DFT results

Task: estimate the r2SCAN result for Cs3Ge9Si14 in Pm-3.
Answer: cell volume (52 atoms) 1178 Å³

Q: What does PBEsol give for cubic LaAlO3 in Pm-3m?
A: The unit cell volume (5 atoms) is 53.82 Å³.

Q: What does MACE-MPA-0 (machine-learned potential) give for CaAl2Si2 in P-3m1?
A: The unit cell volume is 104.8 Å³ and the number of atoms in the cell is 5.

Task: estimate the r²SCAN+rVV10 result for K2Au3 in Immm.
Answer: conventional cell volume 262.9 Å³ and number of formula units Z 2

Q: What does PET-OMat-S (machine-learned potential) give for Co3Ni in P4/mmm?
A: The conventional cell volume (Z = 1) is 43.32 Å³.

Task: estimate the r²SCAN+rVV10 result for Na3LaNp2Te6 in C2/m.
Answer: conventional cell volume 796.6 Å³, number of formula units Z 2 and volume per atom 33.19 Å³

Q: What does r2SCAN give for YAl4N5 in R3m?
A: The cell volume (hexagonal axes, 30 atoms) is 344.4 Å³.

Q: What does r2SCAN give for FePdF6 in R-3?
A: The unit cell volume (hexagonal axes, Z = 3) is 299.7 Å³.

Task: estimate the rigid-ion Morse (force field) result for SnSi2O6 in C2 (remark: doubtful: it relaxed to a cell whose proportions differ from the given one's by over 8%).
Answer: unit cell volume 266.7 Å³ and number of atoms in the cell 18

Task: estimate the PBEsol result for ordered Ga0.5In0.5As0.5Sb0.5 in Pmm2.
Answer: volume of the conventional unit cell (4 atoms) 113.6 Å³ and volume per atom 28.40 Å³

Task: estimate the r²SCAN+rVV10 result for CsHS3 in P21.
Answer: cell volume 266.5 Å³ and number of atoms in the cell 10

Task: estimate the r²SCAN+rVV10 result for Ba8AgP5 in P21/m.
Answer: volume of the conventional unit cell (28 atoms) 1025 Å³

Q: What does r2SCAN give for LaIr3PtBe4 in I4mm?
A: The cell volume (Z = 2) is 253.8 Å³ and the volume per atom is 14.10 Å³.

Task: estimate the r²SCAN+rVV10 result for Na2IrF6 in P-31m.
Answer: cell volume V (9 atoms) 116.4 Å³

Q: What does r2SCAN give for Hf2TaW2C5 in P3m1?
A: The unit cell volume is 112.5 Å³ and the number of formula units Z is 1.

Q: What does PBE give for SnSi3O8 in C2/m?
A: The conventional cell volume (24 atoms) is 218.8 Å³.

Task: estimate the SevenNet-l3i5 (machine-learned potential) result for Pd8Al2Sb in C2/m.
Answer: conventional cell volume 345.0 Å³ and number of formula units Z 2

Q: What does SevenNet-0 (machine-learned potential) give for La2Al3Ge in P-6m2?
A: The volume of the unit cell is 147.3 Å³ and the number of formula units Z is 1.

Task: estimate the LDA result for TiOBr in Pmmn.
Answer: volume of the conventional unit cell (6 atoms) 100.8 Å³ and volume per atom 16.80 Å³

Task: estimate the r2SCAN result for VW4Cr3 in P4/mmm.
Answer: cell volume (Z = 1) 110.8 Å³ and volume per atom 13.85 Å³

Task: estimate the PET-OMAD-S (machine-learned potential) result for ZnAl2O4 spinel in Fd-3m.
Answer: unit cell volume (Z = 8) 530.8 Å³

Task: estimate the HISS result for RuPtCuAl in F-43m.
Answer: unit cell volume (16 atoms) 210.5 Å³ and volume per atom 13.16 Å³

Q: What does r2SCAN give for Ti2Ni2InP in R3m?
A: The unit cell volume (hexagonal axes, 18 atoms) is 276.9 Å³ and the volume per atom is 15.39 Å³.

Q: What does r2SCAN give for ZrNbNi6 in P4/mmm?
A: The cell volume is 100.1 Å³ and the number of atoms in the cell is 8.

Q: What does r2SCAN give for Ba2Sc2P2O in I4/mmm?
A: The volume of the conventional unit cell is 389.0 Å³ and the number of atoms in the cell is 14.

Q: What does PET-MAD-S 1.6 (machine-learned potential) give for BeTiCTe in I212121 (remark: doubtful: it relaxed to a cell whose proportions differ from the given one's by over 8%)?
A: The volume of the unit cell (16 atoms) is 281.0 Å³ and the volume per atom is 17.56 Å³.

Task: estimate the HSE06 result for KRh2P2 in I4/mmm.
Answer: cell volume 200.0 Å³, number of formula units Z 2 and volume per atom 20.00 Å³

Task: estimate the PBEsol result for half-Heusler TiNiGe in F-43m.
Answer: unit-cell volume 174.8 Å³ and number of formula units Z 4

Task: estimate the r2SCAN result for ordered Sc4.5Al1.5N in P-3m1.
Answer: cell volume V (14 atoms) 259.6 Å³

Q: What does r²SCAN-L give for Ti3Pt3Ge2Si in P-62m?
A: The unit-cell volume (9 atoms) is 139.6 Å³.

Q: What does r²SCAN+rVV10 give for LaNi3B in Imma?
A: The cell volume V (20 atoms) is 283.4 Å³.

Q: What does r2SCAN give for CuP4 in P21/c?
A: The unit cell volume is 168.2 Å³ and the number of formula units Z is 2.